First-principles data

Formula & Symmetry & Method & Calculated derivative of the smallest direct gap with respect to ln V [eV] & Modulus of hydrostatic compression [GPa] \\
\hline
Ga₄Se₃S & P6₃mc, hexagonal & r2SCAN+rVV10 & 1.10 & 27.4 \\